Calculated properties

Calculations on Ba2CuO7Si2 (P-421m, No. 113) with r2SCAN meta-GGA (remark: without LO-TO splitting) yield a maximum zone-center phonon frequency (no LO-TO splitting) of 994 cm⁻¹.
Calculations on the Y-Hf-Pt compound YHfPt2 (P4/mmm, No. 123) with SCAN+rVV10 yield an enthalpy of formation of -1.35 eV/atom.
Calculations on CaCo2Sb3TiV (P3m1, No. 156) with r2SCAN meta-GGA yield a magnetic moment of 0.00 μB per atom.
Calculations on C12H16CuN4O4 (P21/c, No. 14) with r2SCAN+rVV10 yield a shear modulus G of 7.3 GPa, a Young's modulus of elasticity of 19.4 GPa, a Poisson ratio (ν) of 0.33, a crystal density of 1.68 g/cm³, a bulk modulus under hydrostatic loading of 17.3 GPa and an AU of 3.0.
Calculations on DyIS (Pmmn, No. 59) with r2SCAN+rVV10 and r2SCAN yield a Fröhlich polaron constant α of conduction electrons of 2.12, an electron-polaron binding energy Eb of 58 meV, a polaronic electron mass of 1.1 m_e and a mean LO phonon frequency ωLO of 27 meV.
With r2SCAN meta-GGA, we obtain for BaCu2Sb2 (P4/nmm) a reflectance at 450 nm of 48 %, a reflectance at 550 nm of 39 %, a reflectance at 633 nm of 34 % and a reflectance at 650 nm of 33 %.
With HSE06 hybrid DFT, we obtain for FePt2Ni (Cmmm) an average volume per atom of 13.8 Å^3/atom.
With r2SCAN meta-GGA, we obtain for a (100) slab of V-Co compound V3Co (Pm-3n, No. 223) (top layer a half layer of V, then V2Co) a γ_avg of 3.24 J/m² and a mean tensile surface stress τ (in-plane average) of 3.0 N/m.
With r2SCAN+rVV10, we obtain for B2MoO12Pb6 (Cmcm, No. 63) an elastic constant C11 of 84.9 GPa, an elastic constant C12 of 26.6 GPa, an elastic constant C13 of 27.3 GPa, an elastic constant C22 of 70.2 GPa, an elastic constant C23 of 31.4 GPa and an elastic constant C33 of 75.4 GPa.
Calculations on Ba3MnTi2O9 (P-3m1) with HSE06 hybrid DFT yield a largest sphere-integrated Mn moment magnitude of 2.67 μ_B.
With r2SCAN+rVV10, we obtain for the indium bismuth selenide In5BiSe (Pm, No. 6) an average volume per atom of 28.4 Å^3/atom.
Calculations on Ca2(SO3)2·H2O (Pbcn) with r2SCAN meta-GGA yield an E above hull of 62 meV per atom, a crystal binding energy relative to isolated atoms of 4.69 eV/atom and a crystal density of 2.54 g/cm³.
With HSEsol, we obtain for B2 ZrCo (Pm-3m) (remark: not the ground state) a computed E_gap of 0.00 eV.
Calculations on the Pt_Sn defect in Au-Sn compound Au5Sn (R32, No. 155) (with 25% platinum) with r2SCAN meta-GGA yield a lattice parameter a of 5.086 angstrom, a c-axis lattice parameter of 14.53 angstrom, an average distance from the impurity site to the 12 nearest atoms of 2.903 angstrom and a volumetric strain based on volume per atom of -1.734 %.
Calculations on the Pb-Bi compound PbBi (Cmcm, No. 63) with optB86b-vdW yield an average volume per atom of 31.8 Å^3/atom.
With r2SCAN meta-GGA, we obtain for BaIrZn3 (Pm-3m) a bare conduction-electron plasma energy Ep of 4.51 eV, a lowest plasmon frequency of 12.16 eV, a solar energy absorption of an opaque layer of 58 %, a daylight transmittance of a 10 nm film of 50 % and an average interband contribution to Im(ε) in the 800–2500 nm range of 4.7.
Calculations on LiCd2GaTe4 (I-4) with PBEsol+SOC yield a computed direct band gap of 0.733 eV.
With r2SCAN+rVV10, we obtain for Au2SiTe4 (I-42m, No. 121) a plasma frequency of 2.52 eV, an rms electron group velocity at EF of 3.75 ×10⁵ m/s, a product of resistivity and mean free path of 31.7 ×10⁻¹⁶ Ω m², a min. plasma freq. of 2.33 eV, a maximum plasma energy ħω_p of 2.87 eV and a ρλ along the most favorable axis of 27.1 ×10⁻¹⁶ Ω m².
With SevenNet-0 (machine-learned potential), we obtain for the iron gallium silicide Fe5Ga2Si (I4/mmm, No. 139) (+1.5% isotropic strain within the (001) plane) a strain energy of 2.110 meV per atom and an avg. in-plane stress (+ = tension) of 2.035 GPa.
With r2SCAN meta-GGA, we obtain for BaCaRh2N2 (P-4m2) an EFG tensor eigenvalue Vzz for Ba of -14.6 ×10²¹ V/m², an EFG asymmetry parameter η at the Ba site of 0.00, a Ba quadrupolar coupling constant CQ (absolute value) of 83.1 MHz, a highest Ba NQR frequency of 41.5 MHz, an EFG tensor eigenvalue Vzz for Ca of -0.31 ×10²¹ V/m² and an EFG asymmetry parameter η at the Ca site of 0.00.
With r2SCAN+rVV10, we obtain for Sr2SbH (P4/nmm) (at 600 K) a κ_lat (a axis) of 2.0 W/mK, a κL,b of 2.0 W/mK and a c-axis lattice thermal conductivity of 1.4 W/mK.
Calculations on electrons in cesium lithium fluoride CsLiF2 (C2/c, No. 15) with HSE06 with spin–orbit coupling yield a thermoelectric power (TEP) at 900 K with doping of 1e+18 per cubic centimetre of -548 uV/K, a thermoelectric power (TEP) at 900 K with doping of 1e+19 per cubic centimetre of -352 uV/K and a thermoelectric power (TEP) at 900 K with doping of 1e+20 per cubic centimetre of -169 uV/K.
Calculations on CdI2O2Sn2 (C2/m, No. 12) with DFT-LDA yield an average volume per atom of 22.9 Å^3/atom.
With r2SCAN meta-GGA, we obtain for the neodymium palladium germanide NdPdGe2 (Cmcm, No. 63) a bulk elastic modulus of 101 GPa.